[DFT (r2SCAN)] RhZn2Ga (P63/mmc): ⟨V_Bader⟩(Rh) = 18.8 Å³, ⟨V_Bader⟩(Zn) = 13.6 Å³, ⟨V_Bader⟩(Ga) = 14.4 Å³
[DFT (r2SCAN)] La2Au3Sb (Pmm2): 5d-projected local density of states at the Fermi level per eV per lanthanum atom = 0.75, 4f-projected local density of states at the Fermi level per eV per lanthanum atom = 0.085, 5d-projected local density of states at the Fermi level per eV per gold atom = 0.043, 5s-projected local density of states at the Fermi level per eV per antimony atom = 0.020, 5p-projected local density of states at the Fermi level per eV per antimony atom = 0.15
[DFT (r2SCAN)] H12Ir2Mg3 (Cm): ⟨V_Bader⟩(Mg) = 5.7 Å³, ⟨V_Bader⟩(Ir) = 21.1 Å³, ⟨V_Bader⟩(H) = 7.2 Å³
[DFT (r2SCAN)] Bi2Ca6NO (Fm-3m): elastic tensor component C11 = 97.9 GPa, elastic tensor component C12 = 36.1 GPa, elastic tensor component C44 = 49.4 GPa
[HSE06 + spin-orbit coupling] Si0.75Ge0.25/Si0.9375Ge0.0625 heterostructure, strained to Ge (001): barrier height for electrons going from Si0.75Ge0.25 to Si0.9375Ge0.0625 = -0.151 eV, barrier height for holes going from Si0.75Ge0.25 to Si0.9375Ge0.0625 = 0.0824 eV, theoretical bandgap of Si0.75Ge0.25 = 0.537 eV, theoretical bandgap of Si0.9375Ge0.0625 = 0.468 eV
[r²SCAN+U] Fe5O24P6Te (P1): elastic tensor component C44 = 44.9 GPa, elastic tensor component C55 = 45.6 GPa, elastic tensor component C66 = 46.0 GPa, elastic tensor component C14 = 6.1 GPa, elastic tensor component C15 = -7.4 GPa, elastic tensor component C16 = -2.7 GPa
[DFT (r2SCAN)] YZn3Si (I4mm): ω_p (E ∥ a) = 4.7 eV, plasma frequency ω_p along c = 2.9 eV
[Boltzmann equation in the hybrid HSE06] Li2MgCdP2 (P-4m2): coherence (tunnelling) conductivity normalised to total κ_L at 300 K (HSE06 + BTE) = 4.27 %, max-to-min anisotropy ratio of the phonon thermal conductivity at 300 K from HSE06 BTE calculations = 1.25, LTC in the most thermally resistive direction at 300 K from the phonon Boltzmann equation at the HSE06 level = 3.14 W m-1 K-1, HSE06 mean relative line width of the phonon modes at 300 K from the Peierls-Boltzmann equation = 2.19 %, directionally averaged HSE06 κ_L at 300 K = 3.67 W m-1 K-1
[r²SCAN with HSE06 band edges] Lu(SeO3)F (P21/m), interstitial O, in the growth that favours it most: formation energy in the +2 charge state with the Fermi level at the valence band maximum = 1.47 eV, formation energy in the +1 charge state with the Fermi level at the valence band maximum = 1.80 eV, formation energy in the 0 charge state with the Fermi level at the valence band maximum = 1.33 eV, formation energy in the -1 charge state with the Fermi level at the valence band maximum = 4.33 eV
[rVV10] PdAu4 (Immm): theoretical energy band gap = 0.00 eV
[B3LYP] CsHoZnTe3 (Cmcm) (remark: 4f levels left out): theoretical energy band gap = 2.59 eV; vs experimental value: band gap 2.12 eV (orthorhombic, approximate)
[DFT (r2SCAN)] YNi3Si (P4mm): principal EFG component V_zz at the Y site = 0.94 ×10²¹ V/m², asymmetry parameter of the electric field gradient at Y = 0.00, principal EFG component V_zz at the Si site = -1.13 ×10²¹ V/m², asymmetry parameter of the electric field gradient at Si = 0.00
[DFT (r2SCAN)] LiTiRhPb (F-43m), at 2.5 GPa: volume = 15.8 Å^3/atom
[r²SCANh] O3ScY (R3), v_Sc^{×} (site 2 of 2), 30-atom cell: theoretical largest E_g near the Fermi energy = 3.280 eV, theoretical energy separation between the highest filled and lowest empty states = 1.222 eV, M_tot per cell = 3 μB, maximum spin magnetic moment on a single atom = 0.888 μB; vs experimental value: O3ScY (phase not stated): band gap 5.8 eV (film, co-sputtered on Ge)
[r²SCAN with HSE06 band edges] ordered Ga0.25Al0.75P (P-43m), Al_Ga, in the growth that favours it most: formation energy (E_F = E_g/2) = -0.03 eV
[r²SCAN+U and HSE06] FeZrF6 (Immm) (remark: has imaginary modes): ε_∞ = 2.05, ionic contribution to the dielectric constant = 3.81, optical index n = 1.43, double refraction = 0.010, reflectivity below the band gap = 0.031, electronic polarisability = 8.39 Å³ per formula unit